Computed values

Q: What does r2SCAN+rVV10 give for SiN0.163 glass (2.564 g/cc) (remark: a learned potential made the glass)?
A: The Young's modulus is 139 GPa, the mean coordination number ⟨r⟩ is 3.89, the mean bond distance is 2.217 Å, the formation energy per atom is 0.00867 eV atom⁻¹ and the pressure (p) is 2.8 GPa.

Task: estimate the DFT-r2SCAN result for Ir6Pt2B8IBr2 (space group P-1).
Answer: Young's modulus 59 GPa

Q: What does r2SCAN+rVV10 give for SiB1.958N1.208 glass (2.443 g/cc) (remark: a learned potential made the glass)?
A: The Young's modulus is 186.550 GPa, the mean coordination number ⟨r⟩ is 3.864, the mean bond distance is 1.779 Å, the formation energy per atom is -0.345 eV atom⁻¹ and the pressure (p) is 0.373 GPa.

Q: What does r2SCAN+rVV10 give for SiC1.128 glass (2.746 g/cc) (remark: a learned potential made the glass)?
A: The Young's modulus is 276.984 GPa, the mean bond distance is 1.909 Å, the formation energy per atom is 0.201 eV atom⁻¹ and the pressure (p) is -9.932 GPa.

Task: estimate the r2SCAN+rVV10 result for amorphous B69H25Si6 at 1.876 g/cm³ (remark: a learned potential made the glass).
Answer: Young's modulus 147.925 GPa, mean coordination number ⟨r⟩ 5.814, mean bond distance 1.812 Å, formation energy per atom 0.116 eV atom⁻¹ and pressure (p) 1.070 GPa

Q: What does r2SCAN+rVV10 give for B:H glass (59 at.% B and 41 at.% H, 1.688 g/cc) (remark: a learned potential made the glass)?
A: The Young's modulus is 122.620 GPa, the mean coordination number ⟨r⟩ is 6.175, the mean bond distance is 1.770 Å, the formation energy per atom is 0.043 eV atom⁻¹ and the pressure (p) is 8.098 GPa.

Task: estimate the r2SCAN+rVV10 result for SiBN:H glass (68 at.% Si, 7 at.% B, 12 at.% N and 13 at.% H, 2.071 g/cc) (remark: a learned potential made the glass).
Answer: Young's modulus 94.181 GPa, mean coordination number ⟨r⟩ 3.787, mean bond distance 2.202 Å, formation energy per atom 0.038 eV atom⁻¹ and pressure (p) -2.553 GPa

Q: What does r2SCAN+rVV10 give for SiC0.389 glass (2.301 g/cc) (remark: a learned potential made the glass)?
A: The Young's modulus is 139.011 GPa, the mean bond distance is 2.140 Å, the formation energy per atom is 0.284 eV atom⁻¹ and the pressure (p) is -7.347 GPa.